First-principles data

Al2Zr3N (space group P4_132, #213)
functional: r²SCAN
remark: metallic, and in good metals electrons carry most of the heat
bulk-to-shear modulus ratio: 1.62
speed of longitudinal sound waves: 6.93 km/s
speed of sound (transverse waves): 4.04 km/s
mean acoustic wave velocity: 4.48 km/s
Debye temperature: 521 K
minimum lattice thermal conductivity: 1.3 W/mK

skutterudite iridium triarsenide
functional: r²SCAN
bulk-to-shear modulus ratio: 1.48
speed of longitudinal sound waves: 5.52 km/s
speed of sound (transverse waves): 3.29 km/s
mean acoustic wave velocity: 3.64 km/s
Debye temperature: 405 K
minimum lattice thermal conductivity: 0.94 W/mK